Computed values

crystal; symmetry; case; method; remark; surface formation energy [J m-2]
Cu3Se2S2; I213; (321)-oriented surface; r2SCAN meta-GGA; perhaps lowered by a distortion; 0.08
HfPtSi; Pnma; (013) surface; r2SCAN meta-GGA; -; 2.16
Ga3V12Ge; Pmmm; (013)-oriented surface; r2SCAN meta-GGA; -; 2.37
Sb4Te2S; R-3m; (10-14) surface; r²SCAN+rVV10; perhaps lowered by a distortion; 0.49